Simulation summary

WMo3N2 [P-4m2], neutral Mo vacancy (site 2 of 3), 24-atom cell; DFT-r2SCAN; mean outward NN displacement Δr around the defect: -0.020 angstrom; maximum host-atom displacement Δr_max: 0.166 angstrom
Hf6 In2 N1 [Fm-3m], V_Hf⁰, 36-atom cell; DFT-r2SCAN; mean outward NN displacement Δr around the defect: 0.193 angstrom; maximum host-atom displacement Δr_max: 0.193 angstrom
Al3 Co2 Cu2 [I4mm], Co_Cu⁰ (next to 5 Al, 5 Co and 4 Cu), 35-atom cell; DFT-PBEsol; mean outward NN displacement Δr around the defect: -0.017 angstrom; maximum host-atom displacement Δr_max: 0.043 angstrom
Ag1 F6 V1 [P4_2/mcm], v_V⁰, 32-atom cell; DFT-r2SCAN; mean outward NN displacement Δr around the defect: 0.514 angstrom; maximum host-atom displacement Δr_max: 0.646 angstrom
ordered Ge0.9375Si0.0625 [P1], V_Ge⁰ (site 8 of 15), 32-atom cell; DFT-r2SCAN; mean outward NN displacement Δr around the defect: -0.149 angstrom; maximum host-atom displacement Δr_max: 0.371 angstrom
Al9 Ni1 Pt5 [P3m1], V_Al⁰ (site 4 of 9), 45-atom cell; DFT-r2SCAN; mean outward NN displacement Δr around the defect: -0.050 angstrom; maximum host-atom displacement Δr_max: 0.057 angstrom
Ba9 In4 [P-1], V_In⁰, 26-atom cell; DFT-r2SCAN; mean outward NN displacement Δr around the defect: 0.113 angstrom; maximum host-atom displacement Δr_max: 0.302 angstrom
Pt2 S2 Se4 Ti1 [P-3m1], Pt_Ti⁰, 36-atom cell; r²SCAN+D3(BJ); mean outward NN displacement Δr around the defect: -0.035 angstrom; maximum host-atom displacement Δr_max: 0.035 angstrom
C2 Ge1 Nb4 Sb1 [P-6m2], V_Nb⁰ (site 1 of 2), 32-atom cell; DFT-r2SCAN; mean outward NN displacement Δr around the defect: 0.017 angstrom; maximum host-atom displacement Δr_max: 0.101 angstrom
Cd1 Rb2 S4 Zn2 [C2/m], V_Cd⁰, 36-atom cell; DFT-r2SCAN; mean outward NN displacement Δr around the defect: 0.178 angstrom; maximum host-atom displacement Δr_max: 0.241 angstrom
Mo2Si3C5 [Cm], neutral Si vacancy (site 1 of 2), 30-atom cell; DFT-r2SCAN; mean outward NN displacement Δr around the defect: 0.335 angstrom; maximum host-atom displacement Δr_max: 0.539 angstrom
C3 Mo2 Ti2 [R-3m], V_Mo⁰, 28-atom cell; DFT-r2SCAN; mean outward NN displacement Δr around the defect: -0.012 angstrom; maximum host-atom displacement Δr_max: 0.112 angstrom
Al1 N8 Sc4 Y3 [P2], Al_Sc⁰ (site 4 of 4), 32-atom cell; DFT-r2SCAN; mean outward NN displacement Δr around the defect: -0.054 angstrom; maximum host-atom displacement Δr_max: 0.201 angstrom
Ca1 Ir2 Nb1 Ti1 [I-4m2], V_Ca⁰, 25-atom cell; DFT-r2SCAN; mean outward NN displacement Δr around the defect: -0.003 angstrom; maximum host-atom displacement Δr_max: 0.065 angstrom
Cd4 Hg2 S3 Te3 [P1], Te_Cd⁰ (site 2 of 4), 24-atom cell; DFT-r2SCAN; mean outward NN displacement Δr around the defect: 0.189 angstrom; maximum host-atom displacement Δr_max: 0.475 angstrom
Y2H2BrI3 [P3m1], neutral I vacancy (site 1 of 3), 32-atom cell; r²SCAN+D3(BJ); mean outward NN displacement Δr around the defect: -0.049 angstrom; maximum host-atom displacement Δr_max: 0.101 angstrom
Ac1 Be1 Ge1 H1 [P3m1], V_Ge⁰, 36-atom cell; DFT-r2SCAN; mean outward NN displacement Δr around the defect: 0.208 angstrom; maximum host-atom displacement Δr_max: 0.211 angstrom
Cl2 Pd1 Se6 [P2_1/c], V_Pd⁰, 36-atom cell; r²SCAN+rVV10; mean outward NN displacement Δr around the defect: -0.024 angstrom; maximum host-atom displacement Δr_max: 0.370 angstrom
ordered CdSe0.875Te0.125 [Pm], V_Se⁰ (site 2 of 5), 32-atom cell; DFT-HSE06; mean outward NN displacement Δr around the defect: -0.270 angstrom; maximum host-atom displacement Δr_max: 0.748 angstrom
In7 Ir3 [Im-3m], Ir_In⁰ (7-fold site), 40-atom cell; DFT-r2SCAN; mean outward NN displacement Δr around the defect: -0.093 angstrom; maximum host-atom displacement Δr_max: 0.238 angstrom
Au3 Sn2 Sr1 [P-1], V_Sn⁰ (8-fold site), 24-atom cell; DFT-r2SCAN; mean outward NN displacement Δr around the defect: -0.088 angstrom; maximum host-atom displacement Δr_max: 0.442 angstrom